- ordered Ga0.8Al0.2Sb0.2P0.8 [Cm, monoclinic]: an optimally tuned hybrid (PBE-based) tuned share of exact exchange at short range 25.8 %, spread of the Wannier function that it's tuned on 4.20 Å²
- Na5Ag2Cl7 [I4/mmm]: an optimally tuned hybrid (PBE-based) tuned share of exact exchange at short range 39.3 %, spread of the Wannier function that it's tuned on 0.75 Å²
- vacancy-ordered double perovskite cesium hexabromoplatinate [Fm-3m, cubic]: an optimally tuned hybrid (PBE-based) tuned share of exact exchange at short range 38.6 %, spread of the Wannier function that it's tuned on 3.63 Å²
- HgGaF4 [P-1]: an optimally tuned hybrid (PBE-based) tuned share of exact exchange at short range 53.1 %, spread of the Wannier function that it's tuned on 2.34 Å²
- cesium lutetium sulfide (CsLuS2) [R-3m, rhombohedral]: an optimally tuned hybrid (PBE-based) tuned share of exact exchange at short range 31.1 %, spread of the Wannier function that it's tuned on 2.45 Å²
- ordered BaZr0.5Ti0.5O3 [P4mm, tetragonal]: an optimally tuned hybrid (PBE-based) tuned share of exact exchange at short range 22.5 %, spread of the Wannier function that it's tuned on 1.48 Å²
- SrZnSnSe4 [Ama2]: an optimally tuned hybrid (PBE-based) tuned share of exact exchange at short range 34.3 %, spread of the Wannier function that it's tuned on 2.44 Å²
- rubidium tin oxide (Rb2Sn2O3) [R-3m, rhombohedral]: an optimally tuned hybrid (PBE-based) tuned share of exact exchange at short range 39.1 %, spread of the Wannier function that it's tuned on 4.26 Å²
- SrCO3 (strontium carbonate) [R3m, rhombohedral]: an optimally tuned hybrid (PBE-based) tuned share of exact exchange at short range 42.1 %, spread of the Wannier function that it's tuned on 2.90 Å²
- LiScIn2Cl6 [Fm-3m]: an optimally tuned hybrid (PBE-based) tuned share of exact exchange at short range 56.2 %, spread of the Wannier function that it's tuned on 2.11 Å²
- KLaAlF7 [P21]: an optimally tuned hybrid (PBE-based) tuned share of exact exchange at short range 41.6 %, spread of the Wannier function that it's tuned on 0.64 Å²